We ran DFT-r2SCAN on Ir6Co5V (space group Immm, No. 71) and found that its energy above hull is 99 meV/atom, its cohesive energy is 6.01 eV/atom, its states at Fermi level is 0.76 per eV per atom, its unenhanced Sommerfeld coefficient is 21.5 mJ/(mol K²), its density is 16.2 g/cm³ and its formation energy with spin-orbit coupling is -0.092 eV/atom.

We ran DFT-r2SCAN on Ni2NdAs2 (space group I4/mmm, No. 139) and found that its energy above hull is 23 meV/atom, its states at Fermi level is 0.37 per eV per atom, its unenhanced Sommerfeld coefficient is 4.35 mJ/(mol K²) and its density is 8.21 g/cm³.